Computed values

## non-crystalline O₆₆.₆₇Hf₃₃.₃₃, tin-on-hafnium substitution (Sn_{Hf})
HSE results
remark: this method failed its lab check; a learned potential made the glass
standard deviation of the (0/-1) trap level above EV among sites: 0.37 eV
standard deviation of the (-1/-2) trap level above EV among sites: 0.16 eV
standard deviation of the (0/-2) trap level above EV among sites: 0.13 eV

## non-crystalline O₄₅.₄₅Si₃₆.₃₆N₁₈.₁₈, hydrogen-on-oxygen substitution (H_{O})
HSE results
remark: this method failed its lab check in oxides; a learned potential made the glass; HSE06 spreads holes too much in silica
standard deviation of the (+1/0) trap level above EV among sites: 0.98 eV
standard deviation of the (0/-1) trap level above EV among sites: 0.65 eV
standard deviation of the (+1/-1) trap level above EV among sites: 0.39 eV

## amorphous Nb2O5, Pb on Nb's site
HSE results
remark: this method failed its lab check; a learned potential made the glass
standard deviation of the (0/-1) trap level above EV among sites: 0.53 eV
standard deviation of the (-1/-2) trap level above EV among sites: 0.33 eV
standard deviation of the (-2/-3) trap level above EV among sites: 0.34 eV
standard deviation of the (-1/-3) trap level above EV among sites: 0.33 eV
standard deviation of the (0/-3) trap level above EV among sites: 0.13 eV

## non-crystalline O₅₅.₅₆Na₂₂.₂₂Si₂₂.₂₂, iron-on-silicon substitution (Fe_{Si})
HSE results
remark: this method failed its lab check; a learned potential made the glass; HSE06 spreads holes too much in silica
standard deviation of the (+1/0) trap level above EV among sites: 0.39 eV
standard deviation of the (0/-1) trap level above EV among sites: 0.57 eV
standard deviation of the (-1/-2) trap level above EV among sites: 0.33 eV